Calculated properties

NaYO2 (R-3m) was studied in DFT-PBE, where its unit cell volume (hexagonal axes, Z = 3) equals 169.9 Å³.
Within DFT-PBEsol, Cd₆BeS₃Te₄ (No. 160) is found to have a volume of the unit cell (hexagonal axes) of 1186 Å³, a number of formula units Z of 3 and a volume per atom of 28.24 Å³.
HfAgZn (No. 187) was studied in DFT-r2SCAN, where its conventional cell volume (Z = 1) equals 52.21 Å³ and its volume per atom equals 17.40 Å³.
Within HISS, Ag5In (P-62m) is found to have a unit cell volume of 109.6 Å³ and a number of formula units Z of 1.